DFT results

MoNi2Pt2 (space group C2/m, #12) / r²SCAN / energy above the convex hull: 30 meV atom⁻¹ / atomization energy per atom: 5.46 eV per atom / density of states at the Fermi level: 0.79 per eV per atom / Sommerfeld constant without mass enhancement: 9.25 mJ/(mol K²) / theoretical density: 14.99 g/cc / ΔEf with SOC: -0.200 eV per atom
ordered CuInTe0.5S1.5 (space group C2, #5) / PET-OMAD-S (machine-learned potential) / average linear thermal expansion coefficient at 300 K: 6.152 ppm/K / mean Gruneisen parameter ⟨γ⟩ (300 K): 0.702 / Cp(300 K): 93.52 J/(mol K) / S at 298.15 K: 145.80 J/(mol K)
B4 ZnO / r²SCAN / S_vib at 50 K: 3.4 J/(mol K) / S_vib at 100 K: 12.2 J/(mol K) / S_vib at 200 K: 29.6 J/(mol K) / S_vib at 298 K: 44.0 J/(mol K) / S_vib at 600 K: 74.8 J/(mol K) / S_vib at 1000 K: 99.4 J/(mol K); vs experimental value: standard entropy = 43.9 J/(mol K) (wurtzite)
RbNiSnS3 (space group P21/m, #11) / r²SCAN+rVV10 / energy above the convex hull: 66 meV atom⁻¹ / atomization energy per atom: 3.82 eV per atom / density of states at the Fermi level: 0.14 per eV per atom / Sommerfeld constant without mass enhancement: 1.92 mJ/(mol K²) / theoretical density: 4.11 g/cc / ΔEf with SOC: -0.749 eV per atom
amorphous Fe46Ni30P24 alloy / r²SCAN (remark: a learned potential made the glass) / vibrational entropy at 300 K: 3.43 k_B per atom / ZPE: 39.9 meV atom⁻¹
Cd4Al6O12S (space group I-43m, #217) / r²SCAN / molar heat capacity at constant volume at 50 K: 80 J/(mol K) / molar heat capacity at constant volume at 100 K: 182 J/(mol K) / molar heat capacity at constant volume at 200 K: 320 J/(mol K) / molar heat capacity at constant volume at 298 K: 407 J/(mol K) / molar heat capacity at constant volume at 600 K: 515 J/(mol K) / molar heat capacity at constant volume at 1000 K: 552 J/(mol K)
Rh5Pt4 (space group I4/mmm, #139) / r²SCAN / energy above the convex hull: 5 meV atom⁻¹ / atomization energy per atom: 5.57 eV per atom / density of states at the Fermi level: 1.64 per eV per atom / Sommerfeld constant without mass enhancement: 34.83 mJ/(mol K²) / theoretical density: 16.54 g/cc / ΔEf with SOC: -0.024 eV per atom
CaGeO3 (space group Pbca) / a learned potential, harmonic, on a structure that the potential relaxed and DFT didn't / MLIP ratio of the top to the bottom of the first phonon gap (1 if gapless): 1.28 / zero-point energy from a machine-learned potential: 71.9 meV atom⁻¹ / vibrational entropy at 298 K by a learned potential: 94.0 J/(mol K); vs experimental value: CaGeO3 (triclinic, P-1): standard entropy = 87.4 J/(mol K) (298 K)
K4CdAsP (space group R3m, #160) / PET-OMAD-S (machine-learned potential) / average linear thermal expansion coefficient at 300 K: 32.73 ppm/K / CTE perpendicular to c at 300 K: 20.51 ppm/K / linear thermal expansion coefficient parallel to the c axis at 300 K: 57.17 ppm/K / mean Gruneisen parameter ⟨γ⟩ (300 K): 1.391 / Cp(300 K): 176.40 J/(mol K) / S at 298.15 K: 316.47 J/(mol K)
SrHfGe2O7 (space group C2, #5) / r²SCAN / S_vib at 50 K: 19 J/(mol K) / S_vib at 100 K: 62 J/(mol K) / S_vib at 200 K: 151 J/(mol K) / S_vib at 298 K: 226 J/(mol K) / S_vib at 600 K: 387 J/(mol K) / S_vib at 1000 K: 519 J/(mol K)
Rb6Si2O7 (space group P21/c, #14) / r²SCAN / S_vib at 50 K: 68 J/(mol K) / S_vib at 100 K: 176 J/(mol K) / S_vib at 200 K: 334 J/(mol K) / S_vib at 298 K: 446 J/(mol K) / S_vib at 600 K: 674 J/(mol K) / S_vib at 1000 K: 856 J/(mol K)
TiTaNb (space group I4mm, #107), (100)-oriented surface, d_slab = 4.9 Å / PBEsol+DMFT / electronic specific heat coefficient: 10.137 mJ/(mol K²)
YbCu4Al8 (space group I4/mmm, #139) / r²SCAN / S_vib at 50 K: 22 J/(mol K) / S_vib at 100 K: 95 J/(mol K) / S_vib at 200 K: 244 J/(mol K) / S_vib at 298 K: 356 J/(mol K) / S_vib at 600 K: 571 J/(mol K) / S_vib at 1000 K: 733 J/(mol K)
Co3Ga, slab cut parallel to the (100) plane, approx. thickness 7 Å, Al instead of the outermost Ga / PBEsol+DMFT / electronic specific heat coefficient: 66.36 mJ/(mol K²)
gamma-MnO2 (space group C2/m, #12) / r²SCAN+U / molar heat capacity at constant volume at 50 K: 2.4 J/(mol K) / molar heat capacity at constant volume at 100 K: 12.6 J/(mol K) / molar heat capacity at constant volume at 200 K: 35.7 J/(mol K) / molar heat capacity at constant volume at 298 K: 51.0 J/(mol K) / molar heat capacity at constant volume at 600 K: 67.2 J/(mol K) / molar heat capacity at constant volume at 1000 K: 72.0 J/(mol K); vs experimental value: MnO2 (phase not stated): heat capacity = 54.1 J/(mol K) (298 K)
Zr3RhPd2Al3 (space group P-62m) / r²SCAN / energy above the convex hull: 16 meV atom⁻¹ / atomization energy per atom: 5.44 eV per atom / density of states at the Fermi level: 0.56 per eV per atom / Sommerfeld constant without mass enhancement: 11.97 mJ/(mol K²) / theoretical density: 7.04 g/cc